Computed values

formula & symmetry & method & permittivity at 633 nm (ε1) & permittivity at 633 nm (ε2) \\
\hline
tetragonal Rh$_2$Si$_2$Tm & No. 139 & r2SCAN & -3.0 & 18 \\
Sr$_2$Zn$_3$Ge & #69 & r2SCAN & -9.7 & 12 \\
CaSc3 & P-6m2 & r2SCAN & -2.4 & 19 \\
Pd$_8$AgGa$_2$ & #12 & r2SCAN & -8.8 & 18 \\
Zr$_3$RuB$_7$ & #63 & r2SCAN & 3.4 & 19 \\
Ti$_8$Al$_4$CO$_3$ & #164 & r2SCAN & 2.9 & 23 \\
Ti2Pd3Cu2 & C2/m & r2SCAN & 9.5 & 26 \\
niobium monophosphide & #187 & r2SCAN & 10 & 23 \\
Ca2Zn2Ga & Immm & r2SCAN & -12 & 19 \\
Sc4AlSnN & Cmcm & r2SCAN & 2.3 & 14 \\
Mg$_5$Ga$_2$Sn$_2$ & #64 & r2SCAN & -22 & 24 \\
Sc$_2$ZrO & #65 & r2SCAN & -0.54 & 15 \\
Sr2CuIO6 & I4/m & r2SCAN & 2.1 & 5.1 \\
Mn$_2$Ni$_3$Si & #194 & r2SCAN & -7.0 & 21 \\
ZnIn$_5$ & #12 & r2SCAN & -43 & 17 \\
CsCl-type LiMg & - & r2SCAN & -19 & 20 \\